Computed values

glassy silicon aluminum oxynitride (Si0.6Al0.4O1.265N0.357) was studied in r2SCAN with HSE06's shift (remark: a learned potential made the glass), where its calculated Tauc optical gap equals 5.751 eV and its n (λ = 633 nm) equals 1.686.
glassy Si0.49Na0.31Ge0.14Al0.06O1.5 was studied in r2SCAN with HSE06's shift (remark: a learned potential made the glass), where its calculated Tauc optical gap equals 5.366 eV and its n (λ = 633 nm) equals 1.530.
glassy Si0.84P0.11B0.05Ox was studied in r2SCAN with HSE06's shift (remark: a learned potential made the glass), where its calculated Tauc optical gap equals 7.966 eV and its n (λ = 633 nm) equals 1.457.
amorphous Nb19Ti12Ta6Te63 oxide was studied in r2SCAN with HSE06's shift (remark: a learned potential made the glass), where its calculated Tauc optical gap equals 3.510 eV and its n (λ = 633 nm) equals 2.214.
Within r2SCAN with HSE06's shift, glassy SiTiOx (Si:Ti = 86:14) (remark: a learned potential made the glass) is found to have a calculated Tauc optical gap of 5.187 eV and a n (λ = 633 nm) of 1.547.
amorphous Ti72Al17Bi6Nb5 oxide was studied in r2SCAN with HSE06's shift (remark: a learned potential made the glass), where its calculated Tauc optical gap equals 3.939 eV and its n (λ = 633 nm) equals 2.326.
Within r2SCAN with HSE06's shift, glassy ZrSiTeOx (Zr:Si:Te = 23:21:56) (remark: a learned potential made the glass) is found to have a calculated Tauc optical gap of 3.836 eV and a n (λ = 633 nm) of 2.033.
glassy Te0.39Ge0.25Si0.18S0.18 was studied in r2SCAN with HSE06's shift (remark: a learned potential made the glass; this method failed a lab check: Tauc gap, between like materials), where its calculated Tauc optical gap equals 0.921 eV.